Calculated properties

LDA gives tetragonal ordered Hf0.5Zr0.5IrCoIn [P-4m2] (biaxially strained by -2.4% in the (001) plane, cell otherwise fixed) a density of states within about 0.2 eV of the Fermi energy of 0.620 states/eV per atom, a near-EF spin polarization of -0.16 %, a maximum atom-resolved spin moment of 0.612 μ_B, a magnetocrystalline anisotropy energy (MAE, easy axis positive) of -0.031 meV/atom, a volumetric magnetocrystalline anisotropy Kmc (positive for easy axis, negative for easy plane) of -0.340 MJ/m³ and an element-resolved orbital moment for the most magnetic element of 0.017 μ_B.
r²SCAN+rVV10 predicts that the (10-1) surface of UO2(SeO3) [P21/m] (ending in Se (out of O2Se) over 2 O, 2 O (out of O2Se) and O) has a Se surface-atom displacement along the outward normal, referenced to the slab center of -0.16 Å.
r²SCAN predicts that tetragonal VPt2Zn [P4/mmm] has a Fermi-level DOS projected onto V 3d orbitals (per eV per V atom) of 0.79, a Fermi-level DOS projected onto Pt 5d orbitals (per eV per Pt atom) of 0.22 and a Fermi-level DOS projected onto Zn 3d orbitals (per eV per Zn atom) of 0.006.
r²SCAN predicts that hexagonal Sc3Ru3As2P [P-62m] has a rigidity modulus of 98.6 GPa, a Young's modulus E of 248 GPa, a Poisson's coefficient ν of 0.26, a density of 7.29 g/cm³, a bulk modulus of 171 GPa and a universal anisotropy of 0.01.